PtCoO2(11-20) [R-3m]/MgSb2O6(100) [P42/mnm] contact; r²SCAN+rVV10 with HSE06 band edges (remark: this method failed a lab check: a barrier's change between two metals on one substrate); barrier height Φ_Bn: 0.819 eV; barrier height Φ_Bp: 2.45 eV
ErGa2/6H-SiC(000-1) Schottky contact; r²SCAN with HSE06 band edges (remark: this method failed its lab check; 4f levels left out); barrier height Φ_Bn: 1.74 eV; barrier height Φ_Bp: 1.17 eV
Yb/c-BN(001) Schottky contact; r²SCAN with HSE06 band edges (remark: this method failed its lab check); barrier height Φ_Bn: 4.45 eV; barrier height Φ_Bp: 1.34 eV
HfSe2 monolayer in contact with Pt(100); r²SCAN+rVV10 with HSE06 band edges (remark: the sheet didn't stay whole; this method failed a lab check: a barrier's change between two contacts, against spectra); barrier height Φ_Bn: 0.788 eV; barrier height Φ_Bp: 0.348 eV
Ba2Nb5O9(001) [P4/mmm]/RbTmS2(0001) [R-3m] contact; r²SCAN+rVV10 with HSE06 band edges (remark: this method failed a lab check: a barrier's change between two metals on one substrate; 4f levels left out); barrier height Φ_Bn: 2.95 eV; barrier height Φ_Bp: 0.23 eV
Sr5Si3/Si(110) Schottky contact, with N segregation; r²SCAN with HSE06 band edges (remark: this method failed its lab check); barrier height Φ_Bn: 0.38 eV; barrier height Φ_Bp: 0.74 eV
Ga in place of Ge at the interface of PdGe(001) on Ge(111), 1.2×10¹⁴ per cm²; r2SCAN meta-GGA (remark: an idealized interface; this method failed its lab check); Φ_Bn: 0.22 eV; hole Schottky barrier height: 0.13 eV
Pd2B/ZnO(10-10) Schottky contact; r²SCAN with HSE06 band edges (remark: this method failed its lab check); barrier height Φ_Bn: 0.92 eV; barrier height Φ_Bp: 1.58 eV
interface between Zn(0001) and HfO2(−111) (baddeleyite type); r²SCAN+rVV10 with HSE06 band edges; barrier height Φ_Bn: 1.64 eV
(10-11)-oriented Ti5Si3 contact on (001)-oriented silicon, with antimony substituted for silicon at the interface, 1.69×10¹⁴ per cm²; r2SCAN meta-GGA (remark: an idealized interface; this method failed its lab check); Φ_Bn: 0.09 eV; hole Schottky barrier height: 0.69 eV
Cu(100) [Fm-3m]/CaCd2Sb2(0001) [P-3m1] contact, coincidence cell 3; r²SCAN+rVV10 with HSE06 band edges (remark: this method failed a lab check: a barrier's change between two metals on one substrate); barrier height Φ_Bn: 0.445 eV; barrier height Φ_Bp: 0.135 eV
C(0001) [P63/mmc]/BeS(110) [F-43m] contact; r²SCAN+rVV10 with HSE06 band edges (remark: this method failed a lab check: a barrier's change between two metals on one substrate); barrier height Φ_Bn: 1.35 eV; barrier height Φ_Bp: 2.72 eV
Cmcm Hf3AlN(021) on Fm-3m MgO(100); r²SCAN+rVV10 with HSE06 band edges (remark: this method failed a lab check: a barrier's change between two metals on one substrate); barrier height Φ_Bn: 2.14 eV; barrier height Φ_Bp: 4.55 eV
YGe(001) [Cmcm]/BaB2O4(11-20) [R3c] contact; r²SCAN+rVV10 with HSE06 band edges (remark: this method failed a lab check: a barrier's change between two metals on one substrate); barrier height Φ_Bn: 1.59 eV; barrier height Φ_Bp: 5.14 eV
TiB on Si(001); r²SCAN with HSE06 band edges (remark: this method failed its lab check); barrier height Φ_Bn: 0.34 eV; barrier height Φ_Bp: 0.77 eV
Zr2Si on Si(110), with segregated Er; r²SCAN with HSE06 band edges (remark: this method failed its lab check; 4f levels left out); barrier height Φ_Bn: 0.26 eV; barrier height Φ_Bp: 0.86 eV